DFT results

At the PET-OMAD-S (machine-learned potential) level, In3AuBi4 in I-42m shows a conventional cell volume (Z = 2) of 580.7 Å³.